Formula & Space group & System & Method & Remark & Result & expt. \\
\hline
rhombohedral lead tin selenide Pb$_3$SnSe$_4$ & R$\bar{3}$m, rhombohedral & - & BEEF-vdW & - & average volume per atom 30.4 Å³/atom & - \\
cubic Mg-Sc-Cu compound MgScCu$_2$ & Fm$\bar{3}$m, cubic & (111) biaxial strain, ε$_∥$ = +2%, ε$_⊥$ = 0 & SevenNet-l3i5 (machine-learned potential) & - & frequency of the lowest Γ-point optical mode (negative values denote imaginary frequencies) 98.05 cm-1 & - \\
Li2SiAs2 & Ibam & - & r2SCAN & - & theoretical energy gap 0.70 eV & - \\
monoclinic Cs$_4$BiSb$_3$N$_4$ & Cm, monoclinic & - & PET-OMAD-S (machine-learned potential) & - & formation enthalpy -0.29 eV atom⁻¹ & - \\
orthorhombic La-Ru-Ga compound La$_7$Ru$_2$Ga$_2$ & Imm2, orthorhombic & - & r2SCAN & - & formation enthalpy -0.38 eV atom⁻¹ & - \\
rhombohedral GeP$_2$S$_6$ & R3, rhombohedral & - & r2SCAN+rVV10 & - & K/μ 1.48; longitudinal sound velocity 4.34 km s⁻¹; transverse acoustic velocity 2.59 km s⁻¹; average sound velocity 2.86 km s⁻¹; characteristic Debye temperature Θ 308 K; glass limit of κ$_{lat}$ 0.69 W/mK & - \\
NaSbO$_3$/AgTaO$_3$ heterojunction, (001) orientation, at the in-plane lattice constant of SrTiO$_3$ & - & - & a dielectric-dependent hybrid with spin–orbit coupling & this method failed a lab check: barrier for electrons & conduction band lineup (second layer measured from the first layer) 1.29 eV & - \\
monoclinic Ca-Ir-Cu compound Ca$_4$IrCu & C2/c, monoclinic & Ir-193 Moessbauer spectrometry & r2SCAN & - & chemical isomer shift of Ir relative to iridium metal 1.76 mm/s & - \\
Pd on CdSe(0001) & - & - & r2SCAN with HSE06 band edges & this method failed a lab check: a barrier's change between two contacts on one III–V crystal; this method failed a lab check: a barrier's change between two nitrides or other such compounds on Si or Ge & Schottky barrier to the conduction band 0.0821 eV; Schottky barrier to the valence band 1.33 eV & Pd on CdSe: Schottky barrier for electrons 0.42 eV (n-type) \\
SrZrPd2 & P4/mmm & - & AM05 & without LO-TO splitting & maximum zone-center phonon frequency (no LO-TO splitting) 185 cm-1 & - \\
CmAg5 & F-43m & - & r2SCAN & - & Cm 6d PDOS per atom integrated over occupied states 2.4; mean energy of the occupied curium 6d states measured from E$_F$ -2.64 eV; Cm 5f PDOS per atom integrated over occupied states 7.1; mean energy of the occupied curium 5f states measured from E$_F$ -4.18 eV; silver 4d occupation number per atom 9.8; occupied Ag 4d band center relative to the Fermi level -5.04 eV & - \\
orthorhombic rubidium lead chloride Rb$_3$PbCl$_5$ & Pnma, orthorhombic & - & r2SCAN+rVV10 & - & electric field gradient V$_{zz}$ at Pb 4.86 ×10²¹ V/m²; asymmetry parameter of the electric field gradient at Pb 0.80 & - \\